Simulation summary

tetragonal Cu$_2$HgI$_4$ (space group P-42m) by HSE06+D3 -> conventional cell volume 219.5 Å³, number of atoms in the cell 7
SrInAlGe2 (space group P3m1) by WC -> conventional cell volume (5 atoms) 122.8 Å³, volume per atom 24.56 Å³
monoclinic Pt$_2$Pd$_2$Co$_5$ (space group C2/m) by EAM (force field) -> conventional cell volume (Z = 2) 229.8 Å³
Cd2Zn3Te5 (space group I-4m2) by r2SCAN meta-GGA -> conventional cell volume 622.7 Å³, number of formula units Z 2
tetragonal SrNi$_2$Ge$_2$ (space group I4/mmm) by r2SCAN meta-GGA -> conventional cell volume (Z = 2) 178.2 Å³, volume per atom 17.82 Å³
PdCrO2 (space group C2/m) by PET-OMat-S (machine-learned potential) (remark: doubtful: it relaxed to a cell whose proportions differ from the given one's by over 8%) -> conventional cell volume (Z = 2) 94.87 Å³
Co12Ni17 (space group I-43m) by r2SCAN meta-GGA -> conventional cell volume (Z = 2) 626.4 Å³
monoclinic InGa$_3$Al$_2$N$_6$ (space group Cm) by HSE06 hybrid DFT -> conventional cell volume (24 atoms) 280.1 Å³